Calculations on conduction electrons in HfGeTe (space group No. 129) with HSE06 with spin–orbit coupling yield a Seebeck coefficient at 900 K and a carrier concentration of 1e+21 cm⁻³ of 6 μV K⁻¹.
Calculations on electrons in Ag2CdSiTeS3 (space group Cm) with HSE06 with spin–orbit coupling yield a Seebeck coefficient at 900 K and a carrier concentration of 1e+18 cm⁻³ of -436 μV K⁻¹, a Seebeck coefficient at 900 K and a carrier concentration of 1e+19 cm⁻³ of -244 μV K⁻¹ and a Seebeck coefficient at 900 K and a carrier concentration of 1e+20 cm⁻³ of -94 μV K⁻¹.
Calculations on p-type transport in Zn4B6O13 (space group No. 217) with HSE06 with spin–orbit coupling yield a Seebeck coefficient at 900 K and a carrier concentration of 1e+18 cm⁻³ of 862 μV K⁻¹, a Seebeck coefficient at 900 K and a carrier concentration of 1e+19 cm⁻³ of 664 μV K⁻¹, a Seebeck coefficient at 900 K and a carrier concentration of 1e+20 cm⁻³ of 465 μV K⁻¹ and a Seebeck coefficient at 900 K and a carrier concentration of 1e+21 cm⁻³ of 266 μV K⁻¹.
With HSE06 with spin–orbit coupling, we obtain for conduction electrons in Sr3La4O9 (space group No. 9) a Seebeck coefficient at 900 K and a carrier concentration of 1e+18 cm⁻³ of -720 μV K⁻¹, a Seebeck coefficient at 900 K and a carrier concentration of 1e+19 cm⁻³ of -522 μV K⁻¹, a Seebeck coefficient at 900 K and a carrier concentration of 1e+20 cm⁻³ of -325 μV K⁻¹ and a Seebeck coefficient at 900 K and a carrier concentration of 1e+21 cm⁻³ of -141 μV K⁻¹.
With r2SCAN with spin–orbit coupling, we obtain for holes in orthorhombic KCdF3 (space group Pnma) a Seebeck coefficient at 900 K and a carrier concentration of 1e+18 cm⁻³ of 804 μV K⁻¹, a Seebeck coefficient at 900 K and a carrier concentration of 1e+19 cm⁻³ of 606 μV K⁻¹, a Seebeck coefficient at 900 K and a carrier concentration of 1e+20 cm⁻³ of 407 μV K⁻¹ and a Seebeck coefficient at 900 K and a carrier concentration of 1e+21 cm⁻³ of 208 μV K⁻¹.
With r2SCAN with spin–orbit coupling, we obtain for holes in BaSiO3 (space group R-3m) a Seebeck coefficient at 900 K and a carrier concentration of 1e+18 cm⁻³ of 741 μV K⁻¹, a Seebeck coefficient at 900 K and a carrier concentration of 1e+19 cm⁻³ of 543 μV K⁻¹, a Seebeck coefficient at 900 K and a carrier concentration of 1e+20 cm⁻³ of 346 μV K⁻¹ and a Seebeck coefficient at 900 K and a carrier concentration of 1e+21 cm⁻³ of 164 μV K⁻¹.
With r2SCAN with spin–orbit coupling, we obtain for p-type transport in Ba2GeSe4 (space group No. 11) a Seebeck coefficient at 900 K and a carrier concentration of 1e+18 cm⁻³ of 657 μV K⁻¹, a Seebeck coefficient at 900 K and a carrier concentration of 1e+19 cm⁻³ of 459 μV K⁻¹, a Seebeck coefficient at 900 K and a carrier concentration of 1e+20 cm⁻³ of 264 μV K⁻¹ and a Seebeck coefficient at 900 K and a carrier concentration of 1e+21 cm⁻³ of 95 μV K⁻¹.
With r2SCAN with spin–orbit coupling, we obtain for conduction electrons in PtSnS (space group No. 29) (remark: The undoped crystal's own electrons and holes change the coefficient by 10 μV/K or more up to 10¹⁹ per cm³ at 900 K, and the second set's often at heavier doping and lower temperature too. Those values hang on the gap, and on giving electrons and holes the same relaxation time. r2SCAN usually makes a gap too narrow. HSE06 gives these bands a gap of 1.03 eV) a Seebeck coefficient at 900 K and a carrier concentration of 1e+18 cm⁻³ of -300 μV K⁻¹, a Seebeck coefficient at 900 K and a carrier concentration of 1e+19 cm⁻³ of -428 μV K⁻¹, a Seebeck coefficient at 900 K and a carrier concentration of 1e+20 cm⁻³ of -259 μV K⁻¹ and a Seebeck coefficient at 900 K and a carrier concentration of 1e+21 cm⁻³ of -122 μV K⁻¹.
With r2SCAN with spin–orbit coupling, we obtain for holes in BaCa(CO3)2 (space group P321) a Seebeck coefficient at 900 K and a carrier concentration of 1e+18 cm⁻³ of 780 μV K⁻¹, a Seebeck coefficient at 900 K and a carrier concentration of 1e+19 cm⁻³ of 582 μV K⁻¹, a Seebeck coefficient at 900 K and a carrier concentration of 1e+20 cm⁻³ of 383 μV K⁻¹ and a Seebeck coefficient at 900 K and a carrier concentration of 1e+21 cm⁻³ of 182 μV K⁻¹.
With HSE06 with spin–orbit coupling, we obtain for p-type transport in Ba2Ag2TeSF2 (space group No. 99) a Seebeck coefficient at 900 K and a carrier concentration of 1e+18 cm⁻³ of 647 μV K⁻¹, a Seebeck coefficient at 900 K and a carrier concentration of 1e+19 cm⁻³ of 450 μV K⁻¹, a Seebeck coefficient at 900 K and a carrier concentration of 1e+20 cm⁻³ of 259 μV K⁻¹ and a Seebeck coefficient at 900 K and a carrier concentration of 1e+21 cm⁻³ of 121 μV K⁻¹.
With r2SCAN with spin–orbit coupling, we obtain for p-type transport in M-niobia (remark: The holes are so heavy that they may hop rather than move in bands, which the calculation assumes) a Seebeck coefficient at 900 K and a carrier concentration of 1e+18 cm⁻³ of 829 μV K⁻¹, a Seebeck coefficient at 900 K and a carrier concentration of 1e+19 cm⁻³ of 631 μV K⁻¹, a Seebeck coefficient at 900 K and a carrier concentration of 1e+20 cm⁻³ of 432 μV K⁻¹ and a Seebeck coefficient at 900 K and a carrier concentration of 1e+21 cm⁻³ of 229 μV K⁻¹.
Calculations on conduction electrons in Cd4SiS6 (space group No. 9) with r2SCAN with spin–orbit coupling yield a Seebeck coefficient at 900 K and a carrier concentration of 1e+18 cm⁻³ of -450 μV K⁻¹, a Seebeck coefficient at 900 K and a carrier concentration of 1e+19 cm⁻³ of -257 μV K⁻¹ and a Seebeck coefficient at 900 K and a carrier concentration of 1e+20 cm⁻³ of -101 μV K⁻¹.